Computed values

Q: What does r2SCAN shifted to the HSE06 gap + spin-orbit coupling give for YbSiN2 (P21/c)?
A: The n∞ is 2.44, the ε_inf is 5.97, the refractive index n (λ = 589 nm) is 2.74, the Δn (long-wavelength limit) is 0.060, the birefringence at 589 nm is 0.107 and the photon energy at which the direct absorption coefficient reaches 1 μm⁻¹ is 2.44 eV.

Task: estimate the r²SCAN result for Ca4Ag3Si (R-3m, #166).
Answer: position of the reflectivity dip 480 nm and reflectivity at the dip wavelength 38 %

Q: What does r²SCAN give for ReSi on ZnO(000-1)?
A: The interfacial energy per unit area (γ_int) is -1.26 J m⁻².

Q: What does r²SCAN give for ScMgPtAu (F-43m, #216)?
A: The mean net atomic charge of Sc from Bader analysis is 1.69 e, the mean net atomic charge of Mg from Bader analysis is 1.61 e, the mean net atomic charge of Pt from Bader analysis is -1.82 e and the mean net atomic charge of Au from Bader analysis is -1.47 e.

Task: estimate the r2SCAN+rVV10 result for C20H20Cl14Hg3N4 (P-1, #2).
Answer: electron occupation of the 2p subshell per nitrogen atom 3.5, mean energy of the filled nitrogen 2p states measured from the valence band edge -6.99 eV, electron occupation of the 1s subshell per hydrogen atom 0.6, mean energy of the filled hydrogen 1s states measured from the valence band edge -6.39 eV, electron occupation of the 5d subshell per mercury atom 9.9 and mean energy of the filled mercury 5d states measured from the valence band edge -5.07 eV

Task: estimate the r²SCAN result for LaScGe (I4/mmm) (remark: metallic, and in good metals electrons carry most of the heat).
Answer: K/μ 1.50, longitudinal acoustic velocity 4.73 km s⁻¹, shear sound velocity 2.81 km s⁻¹, average sound velocity 3.11 km s⁻¹, Debye temp. 312 K and κ_min 0.65 W/m·K

Task: estimate the r2SCAN+rVV10 result for the I4/mmm MoSi2 (001)/Pnma P2O5 (100) interface.
Answer: d_min (film–substrate) 2.71 Å and interface dipole potential step ΔV 0.201 eV

Q: What does HISS give for Fe2Ir4Pt3 (C2/m, #12) (remark: not the ground state)?
A: The mean density of states in a window of roughly ±0.2 eV centred on EF is 0.492 states/eV per atom, the spin polarisation near the Fermi level is -18.65 % and the max. atomic spin moment ms is 3.653 μ_B.

Task: estimate the PBEsol result for Sc16MgIrGa6Al8 (Fm-3m).
Answer: theoretical density 4.41 g/cm3, E_compound − E_competing phases 42 meV per atom and DOS at the Fermi level 0.43 per eV per atom

Task: estimate the r²SCAN result for Fr2Cu3ZrF12 (R-3m, #166).
Answer: electron effective mass m* 3.50 m₀

Task: estimate the r2SCAN+rVV10 result for K3CePu2S6 (C2/m, #12).
Answer: Ce-site μ_spin magnitude (incl. SOC) 1.00 μ_B, Pu-site μ_spin magnitude (incl. SOC) 4.55 μ_B and net spin moment μS from a spin-orbit calculation 10.68 μB per formula unit

Task: estimate the MACE-MPA-0 (machine-learned potential) result for CaRhSn (P4/nmm, #129).
Answer: E_form -0.68 eV atom⁻¹